First-principles data

When PdPtSc2 [Amm2] is calculated with r2SCAN, the cell volume V (Z = 2) is 148.5 Å³ and the volume per atom is 18.56 Å³.
When ClFNa [I4/mmm] is calculated with HSE06, the cell volume V (12 atoms) is 213.6 Å³.